First-principles data

Task: estimate the r2SCAN+rVV10 result for BaPdC2 (P41, No. 76).
Answer: volume of the conventional unit cell 279.2 Å³ and number of formula units Z 4

Q: What does r2SCAN+rVV10 give for ArThSn2O4 (P4/mmm, No. 123)?
A: The volume of the unit cell (8 atoms) is 166.1 Å³ and the volume per atom is 20.76 Å³.

Q: What does r2SCAN give for Pd2Cu4Au3 (C2/m, No. 12)?
A: The unit cell volume (Z = 2) is 257.9 Å³.

Task: estimate the r2SCAN+rVV10 result for Ag2PbGeSe4 (I222).
Answer: volume of the conventional unit cell 396.8 Å³, number of formula units Z 2 and volume per atom 24.80 Å³